Computed values

C<sub>12</sub>H<sub>8</sub>S<sub>4</sub> (P-1) / r2SCAN+rVV10 / energy above the convex hull: 177 meV/atom / cohesive energy (E<sub>coh</sub>): 5.08 eV atom⁻¹ / theoretical density: 1.68 g cm⁻³
Rb<sub>2</sub>AgF<sub>6</sub> (C2/m) / r²SCAN / energy above the convex hull: 0.0 meV/atom / cohesive energy (E<sub>coh</sub>): 3.09 eV atom⁻¹ / theoretical density: 4.40 g cm⁻³
HgGa4Sb4Te (R3m) / r2SCAN+rVV10 / energy above the convex hull: 15 meV/atom / cohesive energy (E<sub>coh</sub>): 2.85 eV atom⁻¹ / theoretical density: 6.15 g cm⁻³ / ΔE<sub>f</sub> with SOC: -0.196 eV atom⁻¹
Mn(PF<sub>6</sub>)<sub>2</sub> (P-1) / r2SCAN+U+rVV10 / energy above the convex hull: 0.0 meV/atom / theoretical density: 3.35 g cm⁻³
Na2HgIn2I6 (P-1) / r2SCAN+rVV10 / energy above the convex hull: 68 meV/atom / cohesive energy (E<sub>coh</sub>): 2.34 eV atom⁻¹ / theoretical density: 4.15 g cm⁻³ / ΔE<sub>f</sub> with SOC: -0.780 eV atom⁻¹
Th2Np2N7 (Fd-3m) / r²SCAN / energy above the convex hull: 0.0 meV/atom / cohesive energy (E<sub>coh</sub>): 6.47 eV atom⁻¹ / theoretical density: 10.75 g cm⁻³ / ΔE<sub>f</sub> with SOC: -1.604 eV atom⁻¹
Bi<sub>4</sub>(P<sub>2</sub>S<sub>6</sub>)<sub>3</sub> (P2<sub>1</sub>/c) / r2SCAN+rVV10 / energy above the convex hull: 0.0 meV/atom / cohesive energy (E<sub>coh</sub>): 3.48 eV atom⁻¹ / theoretical density: 3.98 g cm⁻³ / ΔE<sub>f</sub> with SOC: -0.329 eV atom⁻¹
C4H4N6S2 (C2/c) / r2SCAN+rVV10 / energy above the convex hull: 221 meV/atom / cohesive energy (E<sub>coh</sub>): 4.63 eV atom⁻¹ / theoretical density: 1.85 g cm⁻³
CuHgPaTe<sub>3</sub> (P2<sub>1</sub>/m) / r2SCAN+rVV10 / energy above the convex hull: 76 meV/atom / cohesive energy (E<sub>coh</sub>): 3.72 eV atom⁻¹ / theoretical density: 7.53 g cm⁻³ / ΔE<sub>f</sub> with SOC: -0.515 eV atom⁻¹
GdMnTeO<sub>6</sub> (C2/c) / r2SCAN+U / energy above the convex hull: 0.0 meV/atom / theoretical density: 6.31 g cm⁻³ / ΔE<sub>f</sub> with SOC: -2.239 eV atom⁻¹
Tl2YBiS4 (P2/m) / r2SCAN+rVV10 / energy above the convex hull: 0.0 meV/atom / cohesive energy (E<sub>coh</sub>): 4.11 eV atom⁻¹ / theoretical density: 6.59 g cm⁻³ / ΔE<sub>f</sub> with SOC: -1.037 eV atom⁻¹
MgCo3P8O24 (C2) / r2SCAN+U / energy above the convex hull: 0.0 meV/atom / theoretical density: 3.23 g cm⁻³